Computed values

KU2S2F4 (I4/mmm), interstitial He
functional: DFT (r2SCAN)
binding energy for single-He insertion: -0.32 eV
relaxation volume Ω_rel of an interstitial helium atom: 4.6 Å^3
net spin moment change of the simulation cell after inserting one helium atom: -30.12 Bohr magnetons